When cubic CrMnFeSi in #216 is calculated with r²SCAN, the L* (CIELAB colour) is 81, the CIELAB red-green coordinate a* is 4, the b* is -4 and the chroma (C*_ab) is 5.
When trigonal CoTiTeO6 in #163 (at 600 K) is calculated with r2SCAN+U, the intragrain lattice thermal conductivity along a for a grain size of 100 nm is 2.9 W/mK, the b-axis lattice thermal conductivity of a single 100 nm grain is 2.9 W/mK and the c-axis lattice thermal conductivity of a single 100 nm grain is 2.4 W/mK.
We ran r²SCAN on orthorhombic YNi4Si in #65 and found that its L* (CIELAB colour) is 82, its CIELAB red-green coordinate a* is 0.00, its b* is 7 and its chroma (C*_ab) is 7.
We ran AM05 on an In_Au center (14-fold site) in monoclinic BaAu8Cu4 in #12 (1 in 16) and found that its DOS within ~0.4 eV of E_F is 0.280 states/eV per atom.
We ran MACE-MPA-0 (machine-learned potential) on Ti2AlN MAX phase and found that its lowest zone-center optical phonon frequency (negative if imaginary) is 102.1 cm-1.
When the (0001) surface of hexagonal Ba4Nb2O9 in #176 (half a plane of Ba termination above 3 O) is calculated with r²SCAN, the surface relaxation Δz of the outer Ba atoms (relative to the slab center, outward positive) is -0.31 Å.
When orthorhombic Zr3Fe2Si3 in #63 is calculated with r²SCAN, the nearest-neighbour bond length d(Fe–Si) is 2.30 Å and the nearest-neighbour bond length d(Zr–Si) is 2.75 Å.
When W on Ta's site in Ag7TaS6 in Pc (in the growth that favours it most) is calculated with r2SCAN with HSE06 band edges (remark: further charges may be stable), the formation energy for E_F in the middle of the band gap is 0.75 eV.
We ran r2SCAN+rVV10 with HSE06 band edges on I-42d ZnSnAs2(110) on Pm-3m UO3(110) and found that its valence band offset ΔE_v (positive if lower in UO3) is 1.92 eV and its conduction band offset ΔE_c (positive if lower in UO3) is 0.23 eV.
We ran r²SCAN on tetragonal LaTiAsO in #129 and found that its DOS(E_F) is 0.54 per eV per atom.
When the (111) surface of Ni2MnGa in Fm-3m (ending in half a plane of Ni over Ga) is calculated with r²SCAN, the vacuum work function is 4.41 eV.
When monoclinic ZnSn3(P2O7)2 in #14 is calculated with r2SCAN shifted to the HSE06 gap, the refractive index in the long-wavelength limit is 1.97, the optical dielectric constant is 3.89, the index of refraction n for 589 nm light is 2.11, the static electronic birefringence is 0.260, the birefringence at 589 nm is 0.437 and the Abbe coefficient is 6.4.
When the (1 1 0) surface of antiperovskite Fe3PdN (FePdN termination above 2 Fe) is calculated with r²SCAN, the vacuum work function is 4.23 eV.
When orthorhombic Ta3W in #71 is calculated with r²SCAN, the mean force-constant self-term for Ta is 206 N/m and the mean force-constant self-term for W is 236 N/m.
When orthorhombic RbLaMnS3 in #63 is calculated with r2SCAN+rVV10, the electron effective mass along c is 1.2 m_e, the electron effective mass along the a axis is 3.3 m_e and the electron effective mass along the b axis is 22 m_e.
When GaAl2 in Fddd is calculated with r²SCAN, the gallium electric field gradient (V_zz) is -0.53 ×10²¹ V/m², the gallium electric field gradient (EFG) asymmetry parameter is 0.04, the modulus of the gallium nuclear quadrupole coupling e²Qq/h is 2.21 MHz, the highest nuclear quadrupole resonance frequency of gallium is 1.10 MHz, the aluminum electric field gradient (V_zz) is 0.45 ×10²¹ V/m² and the aluminum electric field gradient (EFG) asymmetry parameter is 0.91.
We ran r²SCAN on the (101) surface of Sc2Mg2Ag in I4/mmm (ending in Ag over Mg and, on the other side, ending in Mg over Sc) and found that its γ_avg is 1.20 J m-2 and its directionally averaged mean tensile surface stress f is 1.1 N/m.
We ran r2SCAN with HSE06 band edges on a Vac_Ga center in monoclinic AgZn2GaSe4 in #6 (in the growth that favours it most) (remark: further charges may be stable) and found that its formation energy at the VBM for charge state -2 is 1.17 eV and its formation energy at the VBM for charge state -3 is 2.34 eV.
When orthorhombic MgWO4 in #63 is calculated with optPBE-vdW (remark: without LO-TO splitting), the highest optical phonon frequency at Γ is 952 cm-1. In the lab, MgWO4 (wolframite, P2/c) shows a highest zone-centre phonon of 916.8 cm⁻¹ (highest Raman-active mode (Ag); infrared modes not listed, Raman spectroscopy).
We ran r²SCAN on hexagonal Sr2Co12P7 in #174 and found that its plasma frequency ω_p is 1.55 eV, its Fermi velocity v_F (rms) is 2.07 ×10⁵ m/s, its ρ_0 × λ is 46.2 ×10⁻¹⁶ Ω m², its min. plasma freq. is 0.97 eV, its maximum plasma frequency is 2.32 eV and its ρλ product along the best axis is 22.5 ×10⁻¹⁶ Ω m².
When triclinic BaMg3Ga2Ge2O10Cl2 in #2 is calculated with r²SCAN, the calculated band gap is 4.52 eV.
When tetragonal Ag2BeSiTe4 in #82 is calculated with r2SCAN+rVV10 and r2SCAN, the frequency of the most intense Raman mode is 152 cm-1, the integrated intensity of the strongest Raman line as a percentage of the total is 44, the Raman efficiency of the strongest peak is 10000 ×10⁻⁹ per cm per sr, the total Raman scattering efficiency is 23000 ×10⁻⁹ per cm per sr and the ⟨ε_∞⟩ is 9.07.
We ran r2SCAN+U and HSE06 on Co2VO3(PO4) in Cm and found that its C46 is -4.6 GPa.
When WFe2 Laves phase is calculated with r²SCAN, the axial strain ε_a (%) at a volume strain of 1% is 0.33 and the percent change in lattice parameter c per 1% change in volume is 0.33.
When orthorhombic Ni14PdPt in #38 is calculated with r²SCAN, the N(E_F) with SOC is 0.92 per eV per atom.
When a Vac_O center in monoclinic Bi14Mo5O36 in #5 (site 4c at 0.12 0.78 0.02) is calculated with r2SCAN with HSE06 band edges (remark: further charges may be stable), the number of unpaired electrons (q = +2) is 0.00 and the number of unpaired electrons (q = +1) is 1.
We ran HSE on a neutral Vac_Al center (site 1 of 2) in monoclinic Ga2Al2BAs5 in #8 (30-atom cell) and found that its calculated largest energy gap near the Fermi level is 0.981 eV and its calculated energy of the lowest unoccupied state relative to the highest occupied state is 0.000 eV.
When Hf2Sn in P63/mmc is calculated with r²SCAN, the crystal density is 12.35 g/cm^3, the average nearest-neighbor distance is 2.909 Å, the lattice parameter a is 4.996 Å, the cell length c is 5.919 Å and the mean radius of the first coordination shell around the hafnium site is 3.154 Å.
When triclinic Ge13Sb13Te32 in #1 is calculated with r2SCAN+rVV10, the nearest-neighbour bond length d(Ge–Te) is 2.69 Å and the nearest-neighbour bond length d(Sb–Te) is 2.77 Å.
We ran r2SCAN+rVV10 with HSE06 band edges on an As_Se center in orthorhombic As2Se3 in #62 (site 4c at 0.21 0.25 0.31, in the growth that favours it most) (remark: The perfect crystal gains by a distortion that a defect or a carrier set off in another calculation, so it is probably unstable at 0 K, and these numbers are for the undistorted form) and found that its formation energy at the VBM for charge state 0 is 1.24 eV and its formation energy at the VBM for charge state -1 is 1.25 eV.
We ran r2SCAN+U on the (211) surface of Ba4MnSn3O12 in Im-3m (ending in half a plane of O over Ba2Sn2O2 and, on the other side, ending in half a plane of O over Ba2MnSnO2) and found that its γ_avg is 1.26 J m-2, its position of filled surface states above the valence band edge is 0.71 eV and its directionally averaged mean tensile surface stress f is -0.3 N/m.
When monoclinic Y3RhSi3 in #12 is calculated with r²SCAN, the nearest-neighbour bond length d(Rh–Si) is 2.43 Å, the d_NN(Si–Si) is 2.52 Å and the nearest-neighbour bond length d(Y–Si) is 2.91 Å.